Computed values

Crystal & Space group & Method & Result \\
\hline
SrSn₄ & Cmcm, no. 63 & r²SCAN & volume of the unit cell 581.0 Å³; number of atoms in the cell 20; volume per atom 29.05 Å³ \\
Zn₂TiON₂ & P6₃mc, no. 186 & HSE06 & volume of the unit cell 430.2 Å³; number of atoms in the cell 36 \\
PbLu2Se4 & Cmc21 & HSE06+D3 & volume of the unit cell (28 atoms) 718.5 Å³ \\
PtAl & P4/mmm, no. 123 & PET-OMat-S (machine-learned potential) & volume of the unit cell 29.52 Å³; number of atoms in the cell 2 \\
Cs₂PtCl₃F₃ & Fmm2, no. 42 & PET-MAD-S 1.6 (machine-learned potential) & volume of the unit cell (Z = 4) 936.5 Å³; volume per atom 26.01 Å³ \\
ScGaN2 & R-3m & LDA & volume of the unit cell (hexagonal axes) 119.9 Å³; number of formula units Z 3; volume per atom 9.993 Å³ \\
RaLa₂PdO₅ & P4/mbm, no. 127 & r²SCAN & volume of the unit cell (18 atoms) 286.9 Å³ \\
Y₂BiNiO₆ & P1, no. 1 & r2SCAN+U+rVV10 & volume of the unit cell (Z = 6) 811.2 Å³ \\
AgNiZn & P6̄2m, no. 189 & r²SCAN & volume of the unit cell (Z = 3) 127.8 Å³ \\
PtIr₃GeSi₃ & Pm, no. 6 & PBE & volume of the unit cell (Z = 1) 120.5 Å³; volume per atom 15.07 Å³ \\
Ag₂Al₂Se₃S & C2, no. 5 & r²SCAN & volume of the unit cell (16 atoms) 377.9 Å³ \\
PtCu₂ & P2₁/m, no. 11 & PBEsol & volume of the unit cell (6 atoms) 76.99 Å³; volume per atom 12.83 Å³ \\
BaAgSiGe₂ & I4mm, no. 107 & r²SCAN & volume of the unit cell (10 atoms) 222.3 Å³ \\
Hf₂ZrTiO₈ & I4̄, no. 82 & PBEsol & volume of the unit cell 257.8 Å³; number of formula units Z 2; volume per atom 10.74 Å³ \\
SrSn₃O₄ & P6̄2c, no. 190 & r2SCAN+D3(BJ)-ATM & volume of the unit cell (16 atoms) 285.7 Å³ \\
Na₂InAlSn₄ & C2, no. 5 & r²SCAN & volume of the unit cell 461.4 Å³; number of formula units Z 2; volume per atom 28.84 Å³ \\
PbSi4Ge5 & I-4m2 & r²SCAN & volume of the unit cell (20 atoms) 461.4 Å³ \\
Fe₂Co₂Ni & C2/m, no. 12 & PET-OMat-S (machine-learned potential) & volume of the unit cell 112.1 Å³; number of formula units Z 2 \\
Cs₂CuF₄ & I4/mmm, no. 139 & r²SCAN & volume of the unit cell 264.1 Å³; number of atoms in the cell 14; volume per atom 18.87 Å³ \\
RbNbSe₃ & Cmc2₁, no. 36 & PBEsol & volume of the unit cell 549.1 Å³; number of atoms in the cell 20 \\
chalcopyrite-type zinc germanium phosphide & - & optB88-vdW & volume of the unit cell (Z = 4) 333.2 Å³ \\
Mg₃Be₈Al₆Ge₂N₁₆ & C2/m, no. 12 & r²SCAN & volume of the unit cell 638.4 Å³; number of formula units Z 2; volume per atom 9.120 Å³ \\
MoRu₃Ni₂ & Amm2, no. 38 & r2SCAN+rVV10 & volume of the unit cell (Z = 2) 154.0 Å³ \\
VRh₂Be & Fm3̄m, no. 225 & r²SCAN & volume of the unit cell 196.2 Å³; number of formula units Z 4 \\
MnSnCl6 & R3 & rev-vdW-DF2 & volume of the unit cell (hexagonal axes) 606.1 Å³; number of formula units Z 3 \\
NaRhTe2 & R-3m & PBEsol & volume of the unit cell (hexagonal axes, 12 atoms) 299.2 Å³; volume per atom 24.94 Å³ \\
Ga2Si2O7 & C2/m & SCAN & volume of the unit cell (Z = 2) 227.3 Å³ \\
CsCu₃O₂ & P3̄m1, no. 164 & r2SCAN+rVV10 & volume of the unit cell (6 atoms) 120.9 Å³ \\
In₂IrO₅ & Pc, no. 7 & r²SCAN & volume of the unit cell (64 atoms) 772.5 Å³ \\
CoNi₂Au₆Ga₆ & R3, no. 146 & PET-OMat-S (machine-learned potential) & volume of the unit cell (hexagonal axes) 773.2 Å³; number of atoms in the cell 45 \\
Ti₂RhPtGa₂ & P6̄m2, no. 187 & r²SCAN & volume of the unit cell (6 atoms) 88.99 Å³; volume per atom 14.83 Å³ \\
B33 CuZr & - & PET-OMat-S (machine-learned potential) & volume of the unit cell 140.0 Å³; number of formula units Z 4 \\